DFT (r2SCAN) predicts that beta-lead(II) oxide has a band edge's slope at 300 K (conduction edge at a fixed lattice) of -0.21 meV/K, a band edge's zero point shift (conduction edge at a fixed lattice) of -79 meV and a band edge's shift at 300 K (conduction edge at a fixed lattice) of -117 meV.
DFT (r2SCAN) predicts that Na3Ca2AmO6 in C2/m has a mean Bader basin volume (Na) of 8.5 Å³, a mean Bader basin volume (Ca) of 11.6 Å³, a mean Bader basin volume (Am) of 14.7 Å³ and a mean Bader basin volume (O) of 16.6 Å³.
DFT (r2SCAN) gives Ca4AuSn8 in Pmm2 a mean Bader charge (Ca) of 1.37 e, a mean Bader charge (Au) of -1.21 e and a mean Bader charge (Sn) of -0.53 e.
DFT (r2SCAN) predicts that CaLa3Ni in C2/m has a nearest neighbours (Ni–Ni) of 2.55 Å, a nearest neighbours (La–Ni) of 2.86 Å and a nearest neighbours (Ca–La) of 3.71 Å.
DFT (r2SCAN) gives Y2AuZn in Pm a field gradient Vzz (Zn) of 4.46 ×10²¹ V/m², a field gradient's asymmetry (Zn) of 0.23, a quadrupole coupling size (Zn) of 13.2 MHz and a highest NQR line (Zn) of 3.91 MHz.
DFT (r2SCAN) gives Cu2Si in Cmcm a shear modulus of 68.7 GPa, a Young's modulus of 179 GPa, a Poisson ratio of 0.30, a density of 7.22 g/cm³, a hydrostatic bulk modulus of 149 GPa and a universal anisotropy index of 0.36.
DFT (r2SCAN) gives Sr2Zn3GaGe4 in P-4m2 a unscreened plasma energy of free electrons of 4.72 eV, a least unscreened plasma energy over polarisations of 0.95 eV, a lowest plasmon of 13.57 eV, a sunlight absorbed by an opaque piece of 42 %, a daylight through a 10 nm film of 19 % and a width of hyperbolic range of 0.87 eV.
DFT (r2SCAN) predicts that Co15IrPt56 in Cm has a formation energy of -0.10 eV per atom.